| Formula | Space group | System | Theory | Remark | Result |
|---|---|---|---|---|---|
| Na2ThSnTe4 | P2/m | - | r2SCAN+rVV10 | - | me* along b 0.50 m0; electron effective mass along [101] 0.59 m0; electron effective mass along [10−1] 8.7 m0 |
| MgZn14Ga | Amm2 | - | r²SCAN | - | closest Zn–Ga contact distance 2.63 Å; first-neighbor distance r(Zn–Zn) 2.63 Å; closest Mg–Ga contact distance 2.65 Å |
| Hf2Ru3N5 | I4/mmm | - | SevenNet-0 (machine-learned potential) | - | ΔHf -0.37 eV/atom |
| MgCdZnTe3(010) slab | Imm2 | 8.9 Å film | HSE | - | surface ionisation energy 5.95 eV |
| Mg2InSbO6 | R3 | - | r²SCAN | - | elastic stiffness C15 -4.7 GPa |
| SrYCuS3 | Pnma | - | r²SCAN | - | magnetization M 0.00 μB/atom |
| CsCdH | Cmcm | - | r2SCAN+rVV10 | - | volume-normalised absorption cross-section of a small spherical particle in water over 400–700 nm 29 μm²/μm³; volume-normalised absorption cross-section of a small spherical particle in water over 700–1350 nm 18 μm²/μm³ |
| MnAs2 | Pnnm | - | r²SCAN | - | ρλ product along the least favorable axis 32.4 ×10⁻¹⁶ Ω m² |
| NiPtBi | P-3m1 | - | r2SCAN+rVV10 | - | Bi NQCC (absolute value) 42.5 MHz; highest Bi NQR frequency 7.09 MHz |
| CaMgGe | Pnma | arsenic dopant on a germanium site | r2SCAN with HSE06 band edges | further charges may be stable | (+/0) thermodynamic transition level above the valence band edge 0.28 eV; (+/0) thermodynamic transition level below the conduction band edge 0.01 eV |
| InAl3N2As2(11-20) slab | P3m1 | 7.3 Å film | LDA | - | CBM depth below vacuum 4.62 eV |
| ReGe | P2_13 | - | GGA-PBEsol | - | V/N 14.5 Å³ per atom |